{"formula": "Ti2CP", "sg": "P63/mmc", "xc": "DFT-r2SCAN", "D(E_F) [per eV per atom]": 0.61}